Computed values

Crystal  Symmetry  Functional  Result
Au1 Br1 Na2  Fm-3m, no. 225  HSEsol  cell volume 384.5 Å³; number of formula units Z 4
Cu2 Ni5 O8  P4/mnc, no. 128  r2SCAN+U  cell volume 289.8 Å³; number of atoms in the cell 30; volume per atom 9.660 Å³
VO  Pmmn  r2SCANh  cell volume (4 atoms) 39.28 Å³
C1 Ga2 S1  R-3m, no. 166  PET-MAD-S 1.6 (machine-learned potential)  cell volume (hexagonal axes, 12 atoms) 156.8 Å³